First-principles data

r2SCAN+rVV10 with HSE06 band edges gives In6S7(001) (P2_1/m) covered by GeSe(100) (Pnma) a hole barrier from GeSe into In6S7 of 0.692 eV and an electron barrier from In6S7 into GeSe of 1.32 eV.
r²SCAN predicts that Cr2Pd9In (space group P4/mmm, No. 123) has a stiffness coefficient c11 of 205 GPa, a stiffness coefficient c12 of 146 GPa, a stiffness coefficient c13 of 147 GPa, a stiffness coefficient c33 of 200 GPa, a stiffness coefficient c44 of 82.4 GPa and a stiffness coefficient c66 of 84.9 GPa.
rev-vdW-DF2 gives IrPdCuGa (space group F-43m) (+2% biaxial strain in the (001) plane, other dimensions held) an average DOS within approximately ±0.2 eV of the Fermi level of 0.360 states/eV per atom, an average Fermi velocity of 5.549 10⁵ m/s, a total energy per atom referenced to zero strain of 13.76 meV per atom and a ⟨σ∥⟩ (tension positive) of 7.482 GPa.
r²SCAN predicts that HfMoSn (space group I4mm, No. 107) has a compression modulus of 156 GPa.
r2SCAN+rVV10 with HSE06 band edges gives the Cr(W) defect in 2H-tungsten(IV) selenide (space group P6_3/mmc, No. 194) (in the growth regime where the defect forms most readily) a defect formation energy ΔHD,q (q = 0, EF = EV) of 0.87 eV, a defect formation energy ΔHD,q (q = -1, EF = EV) of 1.88 eV and a defect formation energy ΔHD,q (q = -2, EF = EV) of 3.51 eV.
SCAN predicts that Cu2Ni3Sn2 (space group C2/m, No. 12) (9 GPa) has an average DOS within approximately ±0.2 eV of the Fermi level of 0.529 states/eV per atom.
r2SCAN+rVV10 gives CsCaIBr2 (space group I4/mcm, No. 140) a conduction-band effective mass parallel to the ab plane of 1.2 m0 and an electron effective mass along [001] of 0.74 m0.
EAM (force field) gives Ta3WCo2 (space group Fmm2, No. 42) a minimum optical phonon frequency ω_min at the Γ point (imaginary modes negative) of 83.71 cm-1.
rVV10 predicts that PdTa2Te5Se (space group Cm) has a formation energy of -0.31 eV atom⁻¹.
r²SCAN predicts that Sr3P6O6N8 (space group P-3, No. 147) has a stiffness coefficient c15 of -8.0 GPa.
r²SCAN predicts that Cd2RuF8 (space group C2/m) has an electron effective mass along b of 31 m0.
r²SCAN gives Mg(ClO4)2 (space group P21/c) a largest phonon frequency in the Brillouin zone of 1290 cm-1, a maximum longitudinal phonon frequency at the Gamma point of 1290 cm-1, a phonon band centre of 514 cm-1, a Debye temperature from the first moment of the phonon density of states of 986 K, a maximum phonon gap width Δω_max of 314 cm-1 and a ZPVE of 95.6 meV per atom.